Computed values

monoclinic AuAlS2 (space group C2/m, no. 12) | hybrid DFT (HSE06) | cell volume: 155.6 Å³ | number of formula units Z: 2 | volume per atom: 19.45 Å³